1. α-AlO(OH): DFT (r2SCAN) lattice vibrational free energy at 50 K 148 meV atom⁻¹, lattice vibrational free energy at 100 K 148 meV atom⁻¹, lattice vibrational free energy at 200 K 145 meV atom⁻¹, lattice vibrational free energy at 298 K 139 meV atom⁻¹, lattice vibrational free energy at 600 K 93 meV atom⁻¹, lattice vibrational free energy at 1000 K -13 meV atom⁻¹
2. LiAl(PO4)(OH) [P-1]: DFT (r2SCAN) lattice vibrational free energy at 50 K 122 meV atom⁻¹, lattice vibrational free energy at 100 K 121 meV atom⁻¹, lattice vibrational free energy at 200 K 117 meV atom⁻¹, lattice vibrational free energy at 298 K 108 meV atom⁻¹, lattice vibrational free energy at 600 K 52 meV atom⁻¹, lattice vibrational free energy at 1000 K -72 meV atom⁻¹
3. Br$_{5}$ClCs$_{2}$Th [No. 107]: r²SCAN+rVV10 lattice vibrational free energy at 50 K 13 meV atom⁻¹, lattice vibrational free energy at 100 K 2 meV atom⁻¹, lattice vibrational free energy at 200 K -36 meV atom⁻¹, lattice vibrational free energy at 298 K -86 meV atom⁻¹, lattice vibrational free energy at 600 K -282 meV atom⁻¹, lattice vibrational free energy at 1000 K -603 meV atom⁻¹
4. Bi$_{2}$WO$_{4}$(TeO$_{3}$)$_{2}$ [C2/c]: r²SCAN+rVV10 lattice vibrational free energy at 50 K 61 meV atom⁻¹, lattice vibrational free energy at 100 K 58 meV atom⁻¹, lattice vibrational free energy at 200 K 46 meV atom⁻¹, lattice vibrational free energy at 298 K 25 meV atom⁻¹, lattice vibrational free energy at 600 K -75 meV atom⁻¹, lattice vibrational free energy at 1000 K -264 meV atom⁻¹
5. Sr$_{3}$Al$_{3}$NbSi$_{2}$O$_{14}$ [P321]: DFT (r2SCAN) lattice vibrational free energy at 50 K 80 meV atom⁻¹, lattice vibrational free energy at 100 K 79 meV atom⁻¹, lattice vibrational free energy at 200 K 71 meV atom⁻¹, lattice vibrational free energy at 298 K 56 meV atom⁻¹, lattice vibrational free energy at 600 K -23 meV atom⁻¹, lattice vibrational free energy at 1000 K -180 meV atom⁻¹
6. Ni2WSe4 [I-42m]: r²SCAN+rVV10 lattice vibrational free energy at 50 K 29 meV atom⁻¹, lattice vibrational free energy at 100 K 24 meV atom⁻¹, lattice vibrational free energy at 298 K -32 meV atom⁻¹, lattice vibrational free energy at 600 K -176 meV atom⁻¹, lattice vibrational free energy at 1000 K -427 meV atom⁻¹
7. CaCu6O8 [Fm-3m]: DFT (r2SCAN) lattice vibrational free energy at 50 K 65 meV atom⁻¹, lattice vibrational free energy at 100 K 63 meV atom⁻¹, lattice vibrational free energy at 200 K 55 meV atom⁻¹, lattice vibrational free energy at 298 K 40 meV atom⁻¹, lattice vibrational free energy at 600 K -44 meV atom⁻¹, lattice vibrational free energy at 1000 K -210 meV atom⁻¹
8. BaUO2(PO4)F [P21/c]: DFT (r2SCAN) lattice vibrational free energy at 50 K 72 meV atom⁻¹, lattice vibrational free energy at 100 K 69 meV atom⁻¹, lattice vibrational free energy at 200 K 57 meV atom⁻¹, lattice vibrational free energy at 298 K 37 meV atom⁻¹, lattice vibrational free energy at 600 K -60 meV atom⁻¹, lattice vibrational free energy at 1000 K -242 meV atom⁻¹
9. NiPS [P2$_{1}$3]: DFT (r2SCAN) lattice vibrational free energy at 50 K 49 meV atom⁻¹, lattice vibrational free energy at 100 K 48 meV atom⁻¹, lattice vibrational free energy at 200 K 38 meV atom⁻¹, lattice vibrational free energy at 298 K 19 meV atom⁻¹, lattice vibrational free energy at 600 K -79 meV atom⁻¹, lattice vibrational free energy at 1000 K -267 meV atom⁻¹
10. Zn2As2O7 [C2/c]: DFT (r2SCAN) lattice vibrational free energy at 50 K 72 meV atom⁻¹, lattice vibrational free energy at 100 K 70 meV atom⁻¹, lattice vibrational free energy at 200 K 59 meV atom⁻¹, lattice vibrational free energy at 298 K 42 meV atom⁻¹, lattice vibrational free energy at 600 K -48 meV atom⁻¹, lattice vibrational free energy at 1000 K -220 meV atom⁻¹
11. TlPrTe$_{2}$ [R$\bar{3}$m]: r²SCAN+rVV10 lattice vibrational free energy at 50 K 13 meV atom⁻¹, lattice vibrational free energy at 100 K 3 meV atom⁻¹, lattice vibrational free energy at 200 K -33 meV atom⁻¹, lattice vibrational free energy at 298 K -80 meV atom⁻¹, lattice vibrational free energy at 600 K -271 meV atom⁻¹, lattice vibrational free energy at 1000 K -584 meV atom⁻¹
12. LiCrMo2O8 [P-1]: r²SCAN+U lattice vibrational free energy at 50 K 74 meV atom⁻¹, lattice vibrational free energy at 100 K 73 meV atom⁻¹, lattice vibrational free energy at 200 K 63 meV atom⁻¹, lattice vibrational free energy at 298 K 47 meV atom⁻¹, lattice vibrational free energy at 600 K -38 meV atom⁻¹, lattice vibrational free energy at 1000 K -204 meV atom⁻¹
13. Sr$_{2}$MnN$_{3}$ [P$\bar{1}$]: DFT (r2SCAN) lattice vibrational free energy at 50 K 60 meV atom⁻¹, lattice vibrational free energy at 100 K 58 meV atom⁻¹, lattice vibrational free energy at 200 K 46 meV atom⁻¹, lattice vibrational free energy at 298 K 26 meV atom⁻¹, lattice vibrational free energy at 600 K -72 meV atom⁻¹, lattice vibrational free energy at 1000 K -258 meV atom⁻¹
14. ZnHfN$_{2}$ [P3m1]: DFT (r2SCAN) lattice vibrational free energy at 50 K 62 meV atom⁻¹, lattice vibrational free energy at 100 K 60 meV atom⁻¹, lattice vibrational free energy at 200 K 49 meV atom⁻¹, lattice vibrational free energy at 298 K 30 meV atom⁻¹, lattice vibrational free energy at 600 K -65 meV atom⁻¹, lattice vibrational free energy at 1000 K -246 meV atom⁻¹
15. Ag2CdSnS4 [Pmn21]: r²SCAN+rVV10 lattice vibrational free energy at 50 K 30 meV atom⁻¹, lattice vibrational free energy at 100 K 23 meV atom⁻¹, lattice vibrational free energy at 200 K -1 meV atom⁻¹, lattice vibrational free energy at 298 K -36 meV atom⁻¹, lattice vibrational free energy at 600 K -185 meV atom⁻¹, lattice vibrational free energy at 1000 K -443 meV atom⁻¹
16. TiSnO3 [P21/m]: r²SCAN+rVV10 lattice vibrational free energy at 50 K 62 meV atom⁻¹, lattice vibrational free energy at 100 K 60 meV atom⁻¹, lattice vibrational free energy at 200 K 48 meV atom⁻¹, lattice vibrational free energy at 298 K 29 meV atom⁻¹, lattice vibrational free energy at 600 K -67 meV atom⁻¹, lattice vibrational free energy at 1000 K -249 meV atom⁻¹
17. YCo$_{3}$Ga$_{2}$ [P6/mmm]: DFT (r2SCAN) lattice vibrational free energy at 50 K 31 meV atom⁻¹, lattice vibrational free energy at 100 K 28 meV atom⁻¹, lattice vibrational free energy at 200 K 10 meV atom⁻¹, lattice vibrational free energy at 298 K -19 meV atom⁻¹, lattice vibrational free energy at 600 K -150 meV atom⁻¹, lattice vibrational free energy at 1000 K -384 meV atom⁻¹
18. YZr$_{2}$F$_{11}$ [Ibam]: DFT (r2SCAN) lattice vibrational free energy at 50 K 52 meV atom⁻¹, lattice vibrational free energy at 100 K 50 meV atom⁻¹, lattice vibrational free energy at 200 K 38 meV atom⁻¹, lattice vibrational free energy at 298 K 17 meV atom⁻¹, lattice vibrational free energy at 600 K -85 meV atom⁻¹, lattice vibrational free energy at 1000 K -279 meV atom⁻¹
19. Ba(O2)3 [C2/c]: DFT (r2SCAN) lattice vibrational free energy at 50 K 57 meV atom⁻¹, lattice vibrational free energy at 100 K 52 meV atom⁻¹, lattice vibrational free energy at 200 K 33 meV atom⁻¹, lattice vibrational free energy at 298 K 3 meV atom⁻¹, lattice vibrational free energy at 600 K -124 meV atom⁻¹, lattice vibrational free energy at 1000 K -347 meV atom⁻¹
20. K$_{3}$BAs$_{2}$ [C2/c]: r²SCAN+rVV10 lattice vibrational free energy at 50 K 33 meV atom⁻¹, lattice vibrational free energy at 100 K 26 meV atom⁻¹, lattice vibrational free energy at 200 K 1 meV atom⁻¹, lattice vibrational free energy at 298 K -35 meV atom⁻¹, lattice vibrational free energy at 600 K -188 meV atom⁻¹, lattice vibrational free energy at 1000 K -448 meV atom⁻¹
21. Na$_{2}$TeO$_{4}$ [Pbcn]: DFT (r2SCAN) lattice vibrational free energy at 50 K 65 meV atom⁻¹, lattice vibrational free energy at 100 K 63 meV atom⁻¹, lattice vibrational free energy at 200 K 53 meV atom⁻¹, lattice vibrational free energy at 298 K 36 meV atom⁻¹, lattice vibrational free energy at 600 K -54 meV atom⁻¹, lattice vibrational free energy at 1000 K -229 meV atom⁻¹
22. CaAgP [Pnma]: DFT (r2SCAN) lattice vibrational free energy at 50 K 30 meV atom⁻¹, lattice vibrational free energy at 100 K 26 meV atom⁻¹, lattice vibrational free energy at 200 K 6 meV atom⁻¹, lattice vibrational free energy at 298 K -25 meV atom⁻¹, lattice vibrational free energy at 600 K -163 meV atom⁻¹, lattice vibrational free energy at 1000 K -405 meV atom⁻¹
23. TcBe22 [Fd-3m]: DFT (r2SCAN) lattice vibrational free energy at 50 K 92 meV atom⁻¹, lattice vibrational free energy at 100 K 92 meV atom⁻¹, lattice vibrational free energy at 200 K 89 meV atom⁻¹, lattice vibrational free energy at 298 K 81 meV atom⁻¹, lattice vibrational free energy at 600 K 26 meV atom⁻¹, lattice vibrational free energy at 1000 K -99 meV atom⁻¹
24. Ag2PdF4 [I4/mmm]: DFT (r2SCAN) lattice vibrational free energy at 50 K 36 meV atom⁻¹, lattice vibrational free energy at 100 K 30 meV atom⁻¹, lattice vibrational free energy at 200 K 8 meV atom⁻¹, lattice vibrational free energy at 298 K -24 meV atom⁻¹, lattice vibrational free energy at 600 K -164 meV atom⁻¹, lattice vibrational free energy at 1000 K -408 meV atom⁻¹